Computed values

Q: What does r2SCAN meta-GGA give for CaLaRh2 [P4/mmm]?
A: The ε2 at 3 eV excluding the intraband (Drude) term is 11 and the ε2 at 5 eV excluding the intraband (Drude) term is 7.7.

Q: What does r2SCAN+rVV10 give for La3Sb2As [Immm]?
A: The ε2 at 0.5 eV excluding the intraband (Drude) term is 7.9, the ε2 at 0.75 eV excluding the intraband (Drude) term is 11, the ε2 at 1 eV excluding the intraband (Drude) term is 11, the ε2 at 1.25 eV excluding the intraband (Drude) term is 11, the ε2 at 1.5 eV excluding the intraband (Drude) term is 11 and the ε2 at 2 eV excluding the intraband (Drude) term is 8.8.

Task: estimate the r2SCAN meta-GGA result for ZrCu3Zn2 [P63/mmc].
Answer: ε2 at 0.5 eV excluding the intraband (Drude) term 70, ε2 at 0.75 eV excluding the intraband (Drude) term 40, ε2 at 1 eV excluding the intraband (Drude) term 40, ε2 at 1.25 eV excluding the intraband (Drude) term 40, ε2 at 1.5 eV excluding the intraband (Drude) term 32 and ε2 at 2 eV excluding the intraband (Drude) term 16

Q: What does r2SCAN meta-GGA give for ScPd2Cd [Fm-3m]?
A: The ε2 at 3 eV excluding the intraband (Drude) term is 11 and the ε2 at 5 eV excluding the intraband (Drude) term is 8.6.

Q: What does r2SCAN meta-GGA give for La5Pt4Au [Immm]?
A: The ε2 at 0.5 eV excluding the intraband (Drude) term is 9.0, the ε2 at 0.75 eV excluding the intraband (Drude) term is 6.1, the ε2 at 1 eV excluding the intraband (Drude) term is 14, the ε2 at 1.25 eV excluding the intraband (Drude) term is 26, the ε2 at 1.5 eV excluding the intraband (Drude) term is 36 and the ε2 at 2 eV excluding the intraband (Drude) term is 16.

Q: What does r2SCAN meta-GGA give for TaNi6Ga [P-6m2]?
A: The ε2 at 3 eV excluding the intraband (Drude) term is 19 and the ε2 at 5 eV excluding the intraband (Drude) term is 9.6.

Q: What does r2SCAN meta-GGA give for W5Mo4Cr [P4/mmm]?
A: The ε2 at 0.5 eV excluding the intraband (Drude) term is 123, the ε2 at 0.75 eV excluding the intraband (Drude) term is 71, the ε2 at 1 eV excluding the intraband (Drude) term is 41, the ε2 at 1.25 eV excluding the intraband (Drude) term is 31, the ε2 at 1.5 eV excluding the intraband (Drude) term is 27 and the ε2 at 2 eV excluding the intraband (Drude) term is 23.

Task: estimate the r2SCAN meta-GGA result for Mg3RhIn4 [I4/mmm].
Answer: ε2 at 3 eV excluding the intraband (Drude) term 16 and ε2 at 5 eV excluding the intraband (Drude) term 4.1